Calculated properties

Within r²SCAN+rVV10, Sc$_{2}$HfIn$_{3}$ intermetallic (space group P4/mmm, No. 123) is found to have a cell volume of 129.5 Å³, a number of formula units Z of 1 and a volume per atom of 21.58 Å³. Within DFT (r2SCAN), the lanthanum copper germanide LaCu$_{2}$Ge$_{2}$ (space group I4/mmm, No. 139) is found to have a cell volume of 180.8 Å³ and a number of formula units Z of 2. Within MACE-MPA-0 (machine-learned potential), GeSiS4 (space group I-4) is found to have a cell volume (12 atoms) of 291.4 Å³. KHBr$_{2}$ (space group P6$_{3}$/mmc, No. 194) was studied in DFT (PBEsol), where its cell volume equals 286.6 Å³ and its number of formula units Z equals 2. ScPd intermetallic (space group Pnma, No. 62) was studied in DFT (r2SCAN), where its cell volume (Z = 4) equals 147.9 Å³ and its volume per atom equals 18.49 Å³. the nickel iridium germanide NiIr$_{3}$Ge$_{4}$ (space group Pm, No. 6) was studied in DFT (r2SCAN), where its cell volume equals 121.0 Å³, its number of atoms in the cell equals 8 and its volume per atom equals 15.13 Å³. the calcium gallium oxide Ca$_{2}$Ga$_{2}$O$_{5}$ (space group Ima2, No. 46) was studied in DFT (PBEsol), where its cell volume (36 atoms) equals 434.4 Å³. ordered Ba$_{0.5}$Sr$_{0.5}$MoO$_{3}$ (space group P4/mmm, No. 123) was studied in DFT (r2SCAN), where its cell volume equals 130.0 Å³, its number of atoms in the cell equals 10 and its volume per atom equals 13.00 Å³. Within DFT (r2SCAN), CaLaSnSbO$_{7}$ (space group Imma, No. 74) is found to have a cell volume of 587.0 Å³, a number of formula units Z of 4 and a volume per atom of 13.34 Å³. Within PET-OMAD-S (machine-learned potential), ZrIrPtZn intermetallic (space group I-4m2, No. 119) is found to have a cell volume (8 atoms) of 124.7 Å³ and a volume per atom of 15.59 Å³. Within DFT (r2SCAN), Co$_{5}$Ru intermetallic (space group Amm2, No. 38) is found to have a cell volume (12 atoms) of 135.1 Å³. ordered Hf$_{0.5}$Zr$_{0.5}$Mn$_{2}$ (space group F-43m, No. 216) was studied in AM05, where its cell volume (24 atoms) equals 327.0 Å³.